| Formula | Space group | Case | Method | Result |
|---|---|---|---|---|
| ThSnCl6 | P-31c | - | r2SCAN+rVV10 shifted to the HSE06 gap | onset of direct absorption at 1 per μm 4.26 eV; calculated onset above band gap 0.30 eV; onset of direct absorption at 10 per μm 4.53 eV; direct absorption at 589 nm 0.00 per μm; efficiency of an ideal solar cell 0.5 μm thick by direct absorption 0.0 % |
| Ba2CaWO6 | I4/m | Ca on Ba's site | r2SCAN with HSE06 band edges | zero phonon line (electron capture at charge +1) 3.47 eV; relaxation energy (electron capture at charge +1) 1.45 eV; mean phonon energy (electron capture at charge +1) 52 meV; lower bound on the Huang Rhys factor (electron capture at charge +1) 27.7; classical barrier to nonradiative capture (electron capture at charge +1) 0.70 eV; emission peak if radiative (electron capture at charge +1) 2.02 eV |